[r2SCAN meta-GGA] H2 Ta1 [Fm-3m, no. 225]: states at the Fermi level per eV per atom of its element (Ta 5d) = 0.95, states at the Fermi level per eV per atom of its element (H 1s) = 0.007
[r2SCAN meta-GGA] Ga3 Ge2 Ir1 Y3 [P-62m, no. 189]: states at the Fermi level per eV per atom of its element (Y 4d) = 0.39, states at the Fermi level per eV per atom of its element (Ir 5d) = 0.16, states at the Fermi level per eV per atom of its element (Ga 4s) = 0.013, states at the Fermi level per eV per atom of its element (Ga 4p) = 0.12, states at the Fermi level per eV per atom of its element (Ge 4s) = 0.013, states at the Fermi level per eV per atom of its element (Ge 4p) = 0.077
[r2SCAN meta-GGA] Ag1 In2 La2 [C2/m, no. 12]: states at the Fermi level per eV per atom of its element (La 5d) = 0.93, states at the Fermi level per eV per atom of its element (La 4f) = 0.10, states at the Fermi level per eV per atom of its element (Ag 4d) = 0.065, states at the Fermi level per eV per atom of its element (In 5s) = 0.020, states at the Fermi level per eV per atom of its element (In 5p) = 0.69
[r2SCAN meta-GGA] V4Co2Si5 [Ibam]: states at the Fermi level per eV per atom of its element (V 3d) = 0.79, states at the Fermi level per eV per atom of its element (Co 3d) = 0.54, states at the Fermi level per eV per atom of its element (Si 3p) = 0.079